Simulation summary

At the r2SCAN level, TiSi$_3$C$_4$ in R3m shows a total magnetic moment of 0.00 μB per formula unit.
At the HSE06 level, NbMnRu$_2$ in C2/m (remark: another spin order may be lower) shows a magnetic moment of 4.10 μB/formula unit.
According to r2SCAN+rVV10, Ga$_2$Ti$_7$O$_6$ in C2/m has a net magnetic moment of 0.00 μB/formula unit.
At the r2SCAN level, AgAl$_5$S$_8$ in F$\bar{4}$3m shows a total magnetic moment per formula unit of 0.00 μB.
According to r2SCAN, Zr$_3$Sn in Pm$\bar{3}$m has a magnetic moment of 0.00 μB/formula unit.
At the r2SCAN level, TlBe$_2$F$_5$ in P321 shows a total spin moment per formula unit of 0.00 μB.
According to r2SCAN, PbAuF$_8$ in C2/m has a total spin moment of 0.00 μB per formula unit.
At the r2SCAN level, RbAlTe$_2$O$_8$ in C2/m shows a total magnetic moment of 0.00 μB per formula unit.